First-principles data

According to r2SCAN+rVV10, trigonal CdZnS₂ in P-3m1 has a cell volume of 174.2 Å³, a number of formula units Z of 2 and a volume per atom of 21.78 Å³.
At the HSE level, orthorhombic Ca₄BiTe₂Br in Cccm shows a cell volume (Z = 4) of 1038 Å³.
At the MACE-MPA-0 (machine-learned potential) level, tetragonal LaRh₂B₂O in I4/mmm shows a cell volume of 151.8 Å³ and a number of atoms in the cell of 12.
At the r2SCAN+rVV10 level, Ba2SrTeO6 in C2/m shows a cell volume (Z = 2) of 314.0 Å³ and a volume per atom of 15.70 Å³.
At the HSE level, InGa2Al3P6 in P3m1 shows a cell volume (Z = 1) of 254.7 Å³.
According to GGA-PBEsol, tetragonal Sr₂Ca₂Mg in I4/mmm has a cell volume of 407.4 Å³ and a number of formula units Z of 2.
At the PBE+D3(BJ) level, trigonal Nb₄S₅Se₃ in P3m1 shows a cell volume of 235.5 Å³ and a number of formula units Z of 1.
At the r²SCAN level, pyrite-type IrO₂ shows a cell volume (Z = 4) of 116.5 Å³.
At the rVV10 level, trigonal SbCl₃ in P-31m shows a cell volume (Z = 2) of 235.9 Å³.
According to TPSS, tetragonal Ti₃Au in I4/mmm has a cell volume (Z = 2) of 131.9 Å³.
At the GGA-PBE level, B1 LiCl shows a cell volume (Z = 4) of 138.3 Å³.
According to optB88-vdW, rhombohedral Al₂TeSe in R3m has a cell volume (hexagonal axes) of 343.2 Å³, a number of formula units Z of 3 and a volume per atom of 28.60 Å³.
At the GGA-PBEsol level, hexagonal MgAg₃Zn₃ in P6₃/m shows a cell volume of 218.9 Å³, a number of atoms in the cell of 14 and a volume per atom of 15.63 Å³.
At the MACE-MPA-0 (machine-learned potential) level, orthorhombic Li₂ScInS₄ in P222₁ shows a cell volume (16 atoms) of 376.1 Å³.
At the HSE level, orthorhombic Ta₂NbWIr in Fmm2 shows a cell volume of 333.8 Å³ and a number of formula units Z of 4.
According to r²SCAN, HfZr6Ti in Amm2 has a cell volume of 361.6 Å³, a number of formula units Z of 2 and a volume per atom of 22.60 Å³.
At the GGA-PBE level, Ba3Mn4Hg6In in Immm shows a cell volume of 758.5 Å³, a number of formula units Z of 2 and a volume per atom of 27.09 Å³.
At the r2SCAN+rVV10 level, cubic Tb₃₂CdPo₃₁ in Pm-3m shows a cell volume (64 atoms) of 2001 Å³.
According to DFT-LDA, cubic Rb₂TeBr₆ has a cell volume (Z = 4) of 1134 Å³ and a volume per atom of 31.51 Å³.
At the PET-OMat-S (machine-learned potential) level, tetragonal Pt₁₂GaGeSn₂ in I4/mmm shows a cell volume (Z = 2) of 514.7 Å³.
According to MACE-MPA-0 (machine-learned potential), C14 TaMn₂ has a cell volume of 156.5 Å³ and a number of atoms in the cell of 12.
At the B3PW91 level, rhombohedral MgPtO₃ in R3c shows a cell volume (hexagonal axes) of 314.9 Å³, a number of atoms in the cell of 30 and a volume per atom of 10.50 Å³.
According to BEEF-vdW, Nb7Ni in Im-3m has a cell volume (16 atoms) of 276.8 Å³.
At the r²SCAN level, orthorhombic Sc₂MgGa₃ in Fmmm shows a cell volume of 886.1 Å³ and a number of atoms in the cell of 48.